Simulation summary

Task: estimate the r2SCAN+rVV10 result for NpCs2Br2Cl4 (I4/mmm).
Answer: μ_0M_s 0.12 T

Task: estimate the LDA result for AuNi2Te6 (P-31m).
Answer: E_form -0.22 eV atom⁻¹

Task: estimate the r2SCAN result for AlNi7P2 (I4/mmm).
Answer: interband imaginary permittivity ε″ at 0.5 eV 44, interband imaginary permittivity ε″ at 0.75 eV 37, interband imaginary permittivity ε″ at 1 eV 48, interband imaginary permittivity ε″ at 1.25 eV 43, interband imaginary permittivity ε″ at 1.5 eV 33 and interband imaginary permittivity ε″ at 2 eV 19

Q: What does r2SCAN give for RhMn2N (P-6m2)?
A: The average volume per atom is 9.9 Å3/atom.